First-principles data

Formula  Space group  Case  Theory  Remark  Result
Sr3AlAs3  Cmce  Li on Sr's site, site 8f at 0 0.17 0.15  HSE06  further charges may be stable  acceptor ionization energy (0/1-) 0.20 eV; (0/1-) thermodynamic transition level below the conduction band edge 1.39 eV
NbCo8  I4/mmm, tetragonal  -  r2SCAN  -  nearest-neighbour Co–Co distance 2.40 Å; nearest-neighbour Nb–Co distance 2.59 Å
AuAgPd2In  R3m, rhombohedral  on the lattice of AuAgCu2In  HSE06  -  density of electronic states g(E) within roughly 0.2 eV on either side of the Fermi level 0.243 states/eV per atom
Pt2Si3  P63/mmc  -  r2SCAN  -  enthalpy of formation -0.5 eV/atom
YNi3P2  C2/m, monoclinic  -  r2SCAN  -  bulk modulus K 170 GPa
RbAlTi3O8  Cm, monoclinic  -  r2SCAN  -  magnitude of the Al quadrupole coupling constant 3.31 MHz; highest nuclear quadrupole resonance frequency of aluminum 0.992 MHz
AgCuCdSnS4  I-4, tetragonal  -  PET-MAD-S 1.6+D3(BJ) (machine-learned potential)  -  bulk modulus K 64 GPa
Ba3Si6O12N2  P-3, trigonal  -  r2SCAN  -  E_above_hull 0.0 meV per atom; crystal binding energy relative to isolated atoms 6.31 eV/atom; ρ 4.18 g cm⁻³
ScHf2Zn  I4/mmm, tetragonal  -  r2SCAN  -  mean interband ε″ (800–2500 nm) 42
B2 PdCu  Pm-3m  Pd 3d core level, reference: palladium, in space group 225  r2SCAN  -  binding energy relative to the Fermi level 335.36 eV; core-level binding energy shift 0.28 eV; initial-state contribution to the core-level shift -0.29 eV; core-hole screening contribution to the binding energy shift 0.57 eV
BaSn(BO3)2  R-3, rhombohedral  -  r2SCAN  -  average self-force constant of Ba 92 N/m; average self-force constant of Sn 447 N/m; average self-force constant of B 615 N/m; average self-force constant of O 329 N/m
ScPdZn  Cmcm, orthorhombic  -  r2SCAN  -  avg. Bader charge (Sc) 1.59 e; avg. Bader charge (Pd) -1.47 e; avg. Bader charge (Zn) -0.13 e
Ta2CTe2  P-3m1, trigonal  -  r²SCAN+rVV10  -  400–700 nm absorption cross section per volume of a sphere in water in the small-particle limit 12 μm²/μm³; 700–1350 nm absorption cross section per volume of a sphere in water in the small-particle limit 4.4 μm²/μm³
Ba2ScAsO6  Fm-3m, cubic  -  r2SCAN  -  shear modulus G 107 GPa; Young's modulus 262 GPa; transverse contraction ratio 0.23; ρ 6.35 g cm⁻³; inverse volume compressibility 162 GPa; AU 0.14
LiIn2PuBr6  R-3, rhombohedral  -  r²SCAN+rVV10  -  enthalpy of formation -1.4 eV/atom
Fe3Ni4Al  I4/mmm, tetragonal  -  r²SCAN with spin-orbit coupling, self-consistent  -  K (self-consistent r2SCAN+SOC) -0.75 MJ/m³; MAE per magnetic atom (r2SCAN, self-consistent) -0.061 meV